Computed values

FeCu3C6N6 [P-31m]
functional: DFT-r2SCAN
unit cell volume: 252.8 Å³
number of atoms in the cell: 16
volume per atom: 15.80 Å³

Sn3W4S11 [P-3]
functional: r2SCAN+rVV10
unit cell volume (36 atoms): 794.5 Å³
volume per atom: 22.07 Å³

zinc-blende AlP
functional: DFT-PBE
unit cell volume: 166.9 Å³
number of formula units Z: 4

K2SnHfSe4 [P2/m]
functional: DFT-PBEsol
unit cell volume (Z = 1): 218.5 Å³

ordered PdTe1.5S0.5 [P-3m1]
functional: r2SCAN+rVV10
unit cell volume: 271.3 Å³
number of atoms in the cell: 12

PtPb2 [Pa-3]
functional: DFT-r2SCAN
unit cell volume: 311.3 Å³
number of atoms in the cell: 12

calcite-type GaBO3 [R-3c]
functional: revPBE+D3
unit cell volume (hexagonal axes, Z = 6): 264.6 Å³

Cu2AuSi [Pmmm]
functional: DFT-r2SCAN
unit cell volume (4 atoms): 53.88 Å³